First-principles data

Formula, Symmetry, Method, Result, lab value
C, C2/m, HSE06, electron band mass 0.42 m_e, "C (diamond, Fd-3m): electron mass = 0.386 m_e (single crystal, conductivity, time-resolved cyclotron resonance)"
tetragonal Pt4Cd3Al, P4/mmm, r²SCAN, "lightness (L*) 79; a* 4; CIELAB b* 6; CIE 1976 a,b chroma 7", -